Calculated properties

Ga$_{2}$Se$_{3}$ (010) on CuGaSe$_{2}$ (110) | r²SCAN+rVV10 with HSE06 band edges | VBM of Ga$_{2}$Se$_{3}$ relative to CuGaSe$_{2}$: -0.675 eV | CBM of Ga$_{2}$Se$_{3}$ relative to CuGaSe$_{2}$: 0.0173 eV
a-Si$_{61}$C$_{5}$H$_{34}$ (at.%, ρ = 2.059 g/cm³) | r2SCAN meta-GGA (remark: a learned potential made the glass) | static dielectric constant: 14.679
magnesium sulphite (MgSO$_{3}$) (P2$_{1}$/c) | r2SCAN meta-GGA | electron effective mass m*: 4.40 m_0
Mg$_{2}$CdTe$_{3}$ (Cc), at 300 K | r²SCAN+rVV10 | lattice thermal conductivity (κ$_{l}$) along [100]: 4.6 W/mK | b-axis lattice thermal conductivity: 4.3 W/mK | c-axis lattice thermal conductivity: 4.7 W/mK
Ba$_{2}$CuGa$_{7}$ (P$\bar{4}$m2) | r2SCAN meta-GGA | Bader volume averaged over Ba sites: 25.8 Å3 | Bader volume averaged over Cu sites: 18.5 Å3 | Bader volume averaged over Ga sites: 21.1 Å3
ordered SnS$_{0.5}$Te$_{0.5}$ (R$\bar{3}$m) | PET-OMAD-S (machine-learned potential) | lowest ω$_{opt}$(Γ) (< 0 if imaginary): 15.64 1/cm
SrLaIrO6 (P-31c) | r2SCAN meta-GGA | g(E$_{F}$): 0.47 per eV per atom
Ta$_{2}$FeRh$_{9}$ (P4/mmm) | r2SCAN meta-GGA | modulus of the Fe atomic spin moment with SO coupling: 3.43 Bohr magnetons | net spin moment with SOC: 3.97 μB per formula unit